Within PBEsol+DMFT, C54 TiGe₂ is found to have a Sommerfeld coefficient γ of 2.826 mJ/(mol K²).
cubic Co₆BPb₂ (Fm3̄m, no. 225) was studied in PBEsol+DMFT, where its Sommerfeld coefficient γ equals 78.948 mJ/(mol K²).
HfTi3Cr2Ir2 (I4mm) was studied in PBEsol+DMFT, where its Sommerfeld coefficient γ equals 15.640 mJ/(mol K²).
Within PBEsol+DMFT, rhombohedral Al₂HfVN₄ (R3m, no. 160) is found to have a Sommerfeld coefficient γ of 6.256 mJ/(mol K²).
tetragonal Co₂CuSn (P4/mmm, no. 123) was studied in PBEsol+DMFT, where its Sommerfeld coefficient γ equals 32.620 mJ/(mol K²).
tetragonal LaTi₂AlC (P4/mmm, no. 123) was studied in PBEsol+DMFT, where its Sommerfeld coefficient γ equals 17.940 mJ/(mol K²).
Within PBEsol+DMFT, Ni2CuAgIn2 (Amm2) is found to have a Sommerfeld coefficient γ of 8.688 mJ/(mol K²).
The (100) surface plane of orthorhombic SrCo₂GeN (Cmcm, no. 63) (film thickness 3.9 Å) was studied in PBEsol+DMFT, where its Sommerfeld coefficient γ equals 24.285 mJ/(mol K²).
Within PBEsol+DMFT, the (112̄0) surface plane of rhombohedral YNi₂In (R3̄m, no. 166) (film thickness 4.4 Å) is found to have a Sommerfeld coefficient γ of 6.140 mJ/(mol K²).
Within PBEsol+DMFT, tetragonal Fe₂Ir₃Zn (P4/mmm, no. 123) is found to have a Sommerfeld coefficient γ of 41.712 mJ/(mol K²).
orthorhombic MgNi₆AsP₃ (Amm2, no. 38) was studied in PBEsol+DMFT, where its Sommerfeld coefficient γ equals 14.12 mJ/(mol K²).
Within PBEsol+DMFT, cubic ZrNbAl₄ (F4̄3m, no. 216) (ε_biax = -0.5% in the (001) plane) is found to have a Sommerfeld coefficient γ of 5.226 mJ/(mol K²).
Within PBEsol+DMFT, tetragonal CaNiAgGe (P4/nmm, no. 129) is found to have a Sommerfeld coefficient γ of 6.576 mJ/(mol K²).
tetragonal MnGaSi (I4/mmm, no. 139) was studied in PBEsol+DMFT, where its Sommerfeld coefficient γ equals 6.042 mJ/(mol K²).
rhombohedral CoPd₃ (R3̄m, no. 166) (under 15 GPa) was studied in PBEsol+DMFT, where its Sommerfeld coefficient γ equals 81.84 mJ/(mol K²).
orthorhombic Co₅NiSn₆ (Cmmm, no. 65) (using the Co₅NiAl₆ cell parameters) was studied in PBEsol+DMFT, where its Sommerfeld coefficient γ equals 17.72 mJ/(mol K²).
orthorhombic MoWN (Pmmn, no. 59) was studied in PBEsol+DMFT, where its Sommerfeld coefficient γ equals 2.421 mJ/(mol K²).
hexagonal Co₃N (P6₃22, no. 182) (ε_biax = +0.8% in the (101̄0) plane) was studied in PBEsol+DMFT, where its Sommerfeld coefficient γ equals 42.40 mJ/(mol K²).
V2TiZr2N5 (R3m) was studied in PBEsol+DMFT, where its Sommerfeld coefficient γ equals 41.57 mJ/(mol K²).
Within PBEsol+DMFT, monoclinic FeCo₂Ge₄ (C2/m, no. 12) (ε_biax = +1.6% in the (001) plane) is found to have a Sommerfeld coefficient γ of 24.514 mJ/(mol K²).
Within PBEsol+DMFT, Nb6GaSn (Pm-3) is found to have a Sommerfeld coefficient γ of 41.120 mJ/(mol K²).
The (100) surface plane of monoclinic Ti₂NiAs (P2₁/m, no. 11) (film thickness 9.3 Å) was studied in PBEsol+DMFT, where its Sommerfeld coefficient γ equals 11.352 mJ/(mol K²).
PtRh2 (P-3m1) (on the lattice of PtPd2) was studied in PBEsol+DMFT, where its Sommerfeld coefficient γ equals 14.595 mJ/(mol K²).
ZnRhSi2 (P4/nmm) (+4.5% uniaxial strain along [010]) was studied in PBEsol+DMFT, where its Sommerfeld coefficient γ equals 2.672 mJ/(mol K²).